r2SCAN meta-GGA predicts that oxygen vacancy migration in Al2O3 (θ-phase, q = +2) (remark: not checked against measurements) has an activation barrier for one jump of 2.70 Å (third-shortest jump length) of 2.76 eV. r2SCAN meta-GGA predicts that Al2TiSc (P4/mmm) has a spin polarization at the Fermi level of 28 %. BEEF-vdW gives beta-CuCNS (P63mc) an enthalpy of formation of 0.09 eV/atom. r2SCAN+rVV10 predicts that C22H12MnO8 (P-1) has a bulk modulus divided by modulus of rigidity of 2.38, a speed of sound (longitudinal) of 5.62 km s⁻¹, a shear-wave speed cs of 2.92 km s⁻¹, a Debye sound velocity vD of 3.27 km s⁻¹, a characteristic Debye temperature Θ of 458 K and a minimum lattice thermal conductivity of 1.4 W/(m K). HSE06 hybrid DFT predicts that K on Ba's site in Ba3MgTa2O9 (P-3m1) (site 2d at 1/3 2/3 0.34) (remark: further charges may be stable) has an ε(-/+) − Ev of 0.40 eV and an Ec − ε(-/+) of 4.45 eV. r2SCAN meta-GGA predicts that Ir2HfScLa (I-4m2) has a ⟨ε2^inter⟩ (800–2500 nm) of 34. r2SCAN+rVV10 predicts that 2H-MoS2 has an exfoliation energy per unit area of 22.8 meV/Å², a monolayer ionization potential of 6.16 eV, a net magnetic moment per unit area of a freestanding monolayer of 0 μB per nm², a calculated smallest direct bandgap minus fundamental bandgap of an isolated layer of 0.04 eV and a calculated ΔEg (free-standing 1L − bulk) of 0.75 eV. r2SCAN+rVV10 gives VTe4 (P4/nbm) a logarithmic volume derivative of the magnetic moment of 0.72 and a bulk modulus of 27.3 GPa. r2SCAN meta-GGA gives Hf4O (R-3) a density of states at the Fermi level with spin-orbit coupling of 0.25 per eV per atom and a cohesion energy calculated with SO coupling of 6.57 eV/atom. HSE06 hybrid DFT predicts that the magnesium–lithium complex (Mg_Si–Li_i) in low quartz (SiO2) (remark: the host may rearrange around Mg_Si(0)) has a pair binding energy for neutral defects (positive if bound) of 7.01 eV. r2SCAN+rVV10 predicts that C8H8O6Zn (C2/c) has an O 2p orbital occupancy per atom of 4.9 and a mean energy of the filled oxygen 2p states measured from the valence band edge of -3.31 eV. r2SCAN meta-GGA gives BiSiF7 (P21) a one-dimensional rms displacement of Bi atoms at 0 K of 0.031 Å, a one-dimensional rms displacement of Si atoms at 0 K of 0.042 Å and a one-dimensional rms displacement of F atoms at 0 K of 0.065 Å. r2SCAN with HSE06 band edges gives VMgCuO4 (Cmcm) (remark: only lower bounds) a p-type limit of EF − EV of 0.16 eV and an n-type doping limit (E_CBM − EF) of 1.45 eV. r2SCAN meta-GGA gives Cd2MgO3 (Immm) a V/N of 11.9 A^3/atom. r2SCAN meta-GGA gives Nb2HfB4 (Immm) a C44 of 240 GPa, a C55 of 216 GPa and a C66 of 263 GPa. r2SCAN meta-GGA predicts that Ba2SrWO6 (P21/c) has a bulk modulus divided by modulus of rigidity of 2.97, a speed of sound (longitudinal) of 4.93 km s⁻¹, a shear-wave speed cs of 2.38 km s⁻¹, a Debye sound velocity vD of 2.67 km s⁻¹, a characteristic Debye temperature Θ of 317 K and a minimum lattice thermal conductivity of 0.85 W/(m K). HSE06 hybrid DFT predicts that Cd5Tl2Te3F6 (I-4m2) has a calculated energy band gap of 2.20 eV. r2SCAN+U predicts that Ti11Fe5Ca16O47 (P1) has a saturation magnetization of 0.065 T and a spin polarization at the Fermi level of 40 %. HSEsol+SOC predicts that Nb3TaCN (Cm) has a calculated energy band gap of 0.00 eV. r2SCAN meta-GGA predicts that RuGdSr2O6 (C2/m) has a net magnetic moment μ of 0.00 μ_B/atom. r2SCAN meta-GGA gives chalcopyrite MgSiP2 (I-42d) (remark: signs depend on the cell's orientation) a SHG coefficient d14 of 39.4 pm/V. r2SCAN meta-GGA predicts that Ni2HfSc (Amm2) has a bulk resistivity times mean free path along the axis where the product is largest of 16.9 ×10⁻¹⁶ Ω m². r2SCAN meta-GGA gives WZnO3F2 (Cmcm) a F 2p orbital occupancy per atom of 5.7 and a mean energy of the filled fluorine 2p states measured from the valence band edge of -2.78 eV. r2SCAN with HSE06 band edges gives magnesium on the bismuth site in monazite-type BiPO4 (P21/c) (remark: further charges may be stable) a ZPL position for electron capture by a center of charge 0 of 4.31 eV, an E_rel (e⁻ capture at q = 0) of 1.43 eV, an average phonon energy for electron capture in charge state 0 of 68 meV, a classical CC-diagram barrier to nonradiative electron trapping by a defect of charge 0 of 1.46 eV, a free-to-bound emission peak (radiative electron capture, initial q = 0) of 2.88 eV and an emission FWHM at 300 K for electron capture in charge state 0 of 0.79 eV. r2SCAN+rVV10 gives the Cu(100)/Sr2Si(001) interface (remark: this method failed a lab check: work of separation) an interface separation energy of 1.66 J m-2. HSE03 predicts that GaCo2Y3 (P4/mmm) has a lowest optical phonon frequency at Γ (imaginary shown as negative) of 83.91 cm^-1. HSE06 hybrid DFT predicts that YMnO3 (P63cm) has a clamped-ion dielectric permittivity ε(∞) of 4.49, an index of refraction of 2.12, a n_max − n_min of 0.088, a reflectivity below the band gap of 0.129 and a high-frequency polarizability α∞ of 7.99 Å³ per formula unit. In the lab, it shows a refractive index of 4 (hexagonal, far infrared, 15 to 50 cm-1, far-infrared transmission). r2SCAN+rVV10 gives GeCPH6Cl3 (P1) a C–H nearest-neighbor distance of 1.09 Å, a P–H nearest-neighbor distance of 1.40 Å and a Ge–Cl nearest-neighbor distance of 2.33 Å. r2SCAN meta-GGA predicts that neutral lithium in an interstitial position in GeSi11 (P31m) (36-atom simulation cell) has a max. displacement of host atoms of 0.072 Å. r2SCAN meta-GGA predicts that VMo11 (Immm) has a V 3d orbital occupancy per atom of 3.8, a centroid of the occupied V 3d PDOS (EF = 0) of -1.95 eV, a Mo 4d orbital occupancy per atom of 5.2 and a centroid of the occupied Mo 4d PDOS (EF = 0) of -2.88 eV. MACE-MPA-0 (machine-learned potential) gives Pd3Co3Fe (Imm2) (remark: without LO-TO splitting) an ω_max(Γ) of 217 cm^-1. r2SCAN+U predicts that SrNi3C4O12 (R32) has an energy above the convex hull of 37 meV atom⁻¹ and a theoretical density of 4.07 g/cm3.